Calculated properties

AlAgCs2F6 in Fm-3m | AFQMC on the volume (against r2SCAN) | relative change in cell volume on going from DFT to auxiliary-field QMC: -0.6 %